Simulation summary

| Compound | Symmetry | System | Theory | Result |
|---|---|---|---|---|
| Cs5PtAu2 | Pbam | - | DFT (r2SCAN) | DOS at EF with SOC 0.62 per eV per atom |
| LaFeSe3 | #62 | ferromagnetic (110) sheets with alternating magnetization | DFT (r2SCAN) | largest local magnetic moment (spin contribution) 3.584 μB; energy difference E − E(FM start) -203.2 meV per Fe atom |
| Rh8Ge | #139 | -1.5% (110) biaxial strain | DFT (r2SCAN) | lattice constant a 8.085 Å; unit-cell parameter c 3.760 Å; mass density 12.11 g/cc; mean NN distance 2.634 Å; shortest Ge–X distance (X in the first shell) 2.620 Å; longest center-to-vertex distance in the Ge coordination polyhedron 2.731 Å |
| CaAg4P2 | #166 | - | DFT (r2SCAN) | average net Bader charge per Ca atom 1.46 e; average net Bader charge per Ag atom 0.09 e; average net Bader charge per P atom -0.90 e |
| Sn3Bi | P4/mmm | - | r2SCAN+rVV10 | first-neighbor distance r(Sn–Bi) 3.09 Å; Sn–Sn nearest-neighbor distance 3.09 Å |
| wurtzite silicon carbide | - | uniaxially strained by +0.5% along [11-20] | DFT (r2SCAN) | average lateral strain -0.064 % |
| U2Ni2In | P4/mbm | - | DFT (r2SCAN) | single-crystal elastic constant C11 143 GPa; single-crystal elastic constant C12 79.5 GPa; single-crystal elastic constant C13 91.2 GPa; single-crystal elastic constant C33 120 GPa; single-crystal elastic constant C44 49.3 GPa; single-crystal elastic constant C66 50.1 GPa |
| D88 pentavanadium trisilicide | - | - | PBEsol+DMFT | largest lasting magnetic moment of any d shell in the paramagnetic regime 0.470 μB; largest instantaneous d-shell magnetic moment 1.950 μB |